Calculated properties

formula & symmetry & case & theory & computed energy gap [eV] \\
\hline
Rh4Ni3 & Cm & under 7.5 GPa & PBEsol & 0.00 \\
MnP-type molybdenum monoarsenide & Pnma & ε_[010] = +0.75%, uniaxial & HSEsol & 0.00 \\